DFT results

Zn14As2S17 (space group Cm) | G0W0@r²SCAN, before the exciton | one-shot GW bandgap before subtracting the exciton binding energy: 2.65 eV